Calculated properties

1. orthorhombic ZnCa2As2 (Cmc2_1), T = 300 K: r2SCAN meta-GGA frequency below which phonons contribute 50% of κL in 100 nm grains 61 1/cm, frequency below which phonons contribute 90% of κL in 100 nm grains 156 1/cm